{"formula": "zircon-type hafnium(IV) silicate", "case": "H–vacancy complex (H(i)–v(Hf))", "xc": "hybrid DFT (HSE06)", "remark": "the host may rearrange around v_Hf–H_i(+2); shallow levels aren't counted", "highest thermodynamically stable charge state [e]": 2}
{"formula": "diamond cubic elemental silicon", "sg": "Fd-3m, #227", "case": "Fe–Ge complex (Fe(i)–Ge(Si))", "xc": "hybrid DFT (HSE06)", "remark": "shallow levels aren't counted", "highest thermodynamically stable charge state [e]": 1, "most negative stable charge state [e]": 0}
{"formula": "hafnium zirconate", "sg": "Pc, #7", "case": "Y–La complex (YHf–LaZr), atomically ordered alloy", "xc": "hybrid DFT (HSE06)", "remark": "the host may rearrange around La_Zr–Y_Hf(+2); shallow levels aren't counted", "highest thermodynamically stable charge state [e]": 2}